Within r²SCAN, GeLi2PbS4 [No. 91] is found to have a mass per unit volume of 4.54 g/cm³, an energy above the convex hull of competing phases of 181 meV atom⁻¹ and a cohesive energy of 3.48 eV/atom. In experiments on GeLi2PbS4 (tetragonal, I-42m), the density is 4.244 g/cm³ (173 K, calculated from X-ray cell).

AlF4H [No. 12] was studied in r²SCAN, where its shear elastic modulus equals 41 GPa and its Young's modulus equals 98 GPa.

BLi2N2Na [No. 139] was studied in HSE, where its calculated Eg^dir equals 3.80 eV, its mass per unit volume equals 2.01 g/cm³ and its energy above the convex hull of competing phases equals 9 meV atom⁻¹.

Cd2ZnS2Se [P3m1] (+2.25% biaxial strain in the (0001) plane) was studied in LDA, where its hole effective mass mh* harmonically averaged over directions equals 0.248 mₑ.

La3N5W [No. 140] was studied in r²SCAN+rVV10, where its mass per unit volume equals 7.91 g/cm³, its energy above the convex hull of competing phases equals -22 meV atom⁻¹ and its cohesive energy equals 6.51 eV/atom.

Within GGA-PBE, Re3Ga [Pm-3n] is found to have a heat of formation of 0.3 eV/atom.

Within HSE06 with spin-orbit coupling, O2SnTl2 [No. 166] is found to have an Eg (HSE06+SOC) of 0.00 eV and a signed inversion gap at the HSE06 level (positive if normal, negative if inverted) of 0.06 eV.

Within PBEsol+DMFT at 600 K with a fixed double counting, MnTe2Tl [No. 166] (double counting: fixed, kelvin: 600) is found to have a magnetic-ion character at the poorer band edge in DMFT, set to 0 if gapless or if a wide band determines the gap of 0.0 %.

ThCr2Si2-type As2BaPd2 [No. 139] (+3.6% biaxial strain in the (001) plane) was studied in GGA-PBEsol (remark: doubtful), where its first-shell As bond distance (max.) equals 2.662 Å.

Ni3S2Sc2 [No. 166] was studied in GGA-PBEsol, where its lowest zone-center optical phonon frequency (negative if imaginary) equals -40.59 1/cm.

Na3Pb2 [No. 65] was studied in LDA, where its a-axis lattice constant equals 5.300 Å, its unit-cell edge length b equals 15.19 Å, its unit-cell edge length c equals 3.547 Å, its mass per unit volume equals 5.622 g/cm³, its nearest-neighbor distance averaged over all atoms equals 3.253 Å and its shortest interatomic distance d_min equals 3.239 Å.

Within r²SCAN, Au3Cs [No. 148] is found to have a mass per unit volume of 9.18 g/cm³, an energy above the convex hull of competing phases of 71 meV atom⁻¹, a cohesive energy of 2.94 eV/atom and a density of states at the Fermi level of 0.21 per eV per atom.

Within r²SCAN, AlMoTi2 [No. 123] is found to have a mass per unit volume of 5.66 g/cm³, an energy above the convex hull of competing phases of -17 meV atom⁻¹, a cohesive energy of 5.01 eV/atom and a density of states at the Fermi level of 0.58 per eV per atom.

Within r²SCAN, O6OsScSr2 [No. 87] is found to have a spontaneous magnetization of 0.00 T and an energy change from FM to the most stable non-FM ordering of -87 meV per magnetic atom.

Within r²SCAN, inverse perovskite CInTi3 is found to have an electronic density of states near the Fermi level (within about 0.2 eV) of 0.635 states/eV per atom.

ScCuZnAl [F-43m] was studied in GGA-PBEsol, where its bulk resistivity at room temperature equals 10 μΩ·cm.